Compound  Symmetry  Theory  Remark  Result
Cd3 O4 Zn1  Pmn2_1, No. 31  HSEsol  -  conventional cell volume 233.6 Å³; number of atoms in the cell 16
hafnium titanate  I-4m2, No. 119  DFT (PBEsol)  -  conventional cell volume 150.8 Å³; number of atoms in the cell 12; volume per atom 12.56 Å³
Mn1 Ni4  Cmmm, No. 65  r2SCAN meta-GGA  -  unit-cell volume (Z = 4) 221.0 Å³
Cu1 Zr1  P4/nmm, No. 129  r2SCAN meta-GGA  -  cell volume V 69.25 Å³; number of formula units Z 2; volume per atom 17.31 Å³
Ba4Mg3  R-3m  r2SCAN meta-GGA  -  volume of the unit cell (hexagonal axes, 21 atoms) 999.6 Å³
I6 Pb1 Sn1 Tl2  P4/m, No. 83  DFT (PBE)  -  cell volume (Z = 1) 464.7 Å³
Al3 Co1 Nb2  P6_3/mmc, No. 194  SevenNet-l3i5 (machine-learned potential)  -  unit cell volume (12 atoms) 177.6 Å³
As2 Ge1 Ni7  I4/mmm, No. 139  r2SCAN meta-GGA  -  cell volume V (20 atoms) 246.6 Å³
Ge3 Th1  Cmcm, No. 63  r2SCAN meta-GGA  -  conventional cell volume (Z = 4) 358.1 Å³; volume per atom 22.38 Å³
Ca1 F8 Pb3  Pm-3m, No. 221  r2SCAN meta-GGA  -  cell volume V (Z = 1) 195.5 Å³
Ge1 Mg4 O8 Si1  F-43m, No. 216  DFT (PBE)  -  cell volume 568.8 Å³; number of formula units Z 4; volume per atom 10.16 Å³
Sc3 Zr1  P-6m2, No. 187  r2SCAN meta-GGA  -  cell volume 97.89 Å³; number of formula units Z 1
Cu1 Ga1 Mg1 Se4 Sr1  I-4, No. 82  r2SCAN meta-GGA  -  cell volume (16 atoms) 388.2 Å³
Cr5 Mn1 N3  Cm, No. 8  r2SCAN meta-GGA  -  unit cell volume (18 atoms) 188.5 Å³
Li2TeO3  C2/c  r2SCAN+rVV10  -  volume of the unit cell 630.7 Å³; number of formula units Z 8
Ge1 P4 Pd2 Si5  P1, No. 1  PET-MAD-S 1.6 (machine-learned potential)  -  cell volume V (12 atoms) 209.2 Å³
manganous oxide  P4_2/mnm, No. 136  r2SCAN+U  -  unit cell volume (Z = 4) 111.4 Å³
Ga1 Ge1 S1  C2/m, No. 12  DFT-LDA  -  volume of the unit cell (Z = 4) 258.7 Å³; volume per atom 21.56 Å³
Cd1 Ge2 O5  C2/c, No. 15  r2SCAN meta-GGA  -  unit cell volume 361.9 Å³; number of atoms in the cell 32
C4 Mo7 V1  P3m1, No. 156  DFT (PBEsol)  -  conventional cell volume 144.7 Å³; number of atoms in the cell 12; volume per atom 12.06 Å³
I1 La1 O4 Sb2  P4/mmm, No. 123  r2SCAN meta-GGA  -  unit cell volume (Z = 1) 147.1 Å³
D019 MoCo3  P6_3/mmc, No. 194  HSE12s  doubtful  cell volume 116.8 Å³; number of atoms in the cell 8; volume per atom 14.59 Å³
Mo4 Se1 Te7  P3m1, No. 156  rev-vdW-DF2  -  conventional cell volume (12 atoms) 296.7 Å³
Ca1 Rh1 Ru1 Si2  I-4m2, No. 119  r2SCAN meta-GGA  -  unit-cell volume 167.3 Å³; number of formula units Z 2
Cd1 Cl6 Ge1  R-3, No. 148  SevenNet-0+D3(BJ) (machine-learned potential)  -  conventional cell volume (hexagonal axes) 562.4 Å³; number of atoms in the cell 24; volume per atom 23.43 Å³
As1 Cl1 Cu1 Ga1  I2_12_12_1, No. 24  DFT (PBE)  -  unit cell volume (Z = 4) 371.5 Å³; volume per atom 23.22 Å³
Be4 Cd1 Mg1 Te6  P3m1, No. 156  DFT (PBEsol)  -  unit-cell volume 307.2 Å³; number of formula units Z 1
Nb1 S4 W1  P-6m2, No. 187  vdW-DF3-opt2  -  volume of the unit cell (6 atoms) 110.9 Å³
zinc-blende BeSe  F-43m  DFT (PBEsol)  -  cell volume V (8 atoms) 135.4 Å³; volume per atom 16.92 Å³
Ge  P42/mnm  r2SCAN meta-GGA  -  cell volume 311.6 Å³; number of atoms in the cell 12; volume per atom 25.97 Å³
Ba1 P1 Se3  P2_1/c, No. 14  MACE-MPA-0+D3(BJ) (machine-learned potential)  -  cell volume (Z = 4) 573.6 Å³; volume per atom 28.68 Å³
Fe3 Ir2 Ni1  Cmmm, No. 65  r2SCAN meta-GGA  -  volume of the unit cell (12 atoms) 151.9 Å³